ScMn2Al5 [I4/mmm] was studied in the RPA on formation and cohesion (on r2SCAN's orbitals), where its cohesive energy E_coh from ACFDT-RPA equals 3.48 eV per atom.
Within the RPA on formation and cohesion (on r2SCAN's orbitals), rhombohedral AlB [R3m] is found to have a cohesive energy E_coh from ACFDT-RPA of 4.37 eV per atom and a formation energy in the random phase approximation of 0.04 eV per atom.
tetragonal SrPd2As2 [I4/mmm] was studied in the RPA on formation and cohesion (on r2SCAN's orbitals), where its cohesive energy E_coh from ACFDT-RPA equals 3.67 eV per atom and its formation energy in the random phase approximation equals -0.811 eV per atom.
hexagonal HfMoP [P-62m] was studied in the RPA on formation and cohesion (on r2SCAN's orbitals), where its cohesive energy E_coh from ACFDT-RPA equals 6.33 eV per atom and its formation energy in the random phase approximation equals -0.982 eV per atom.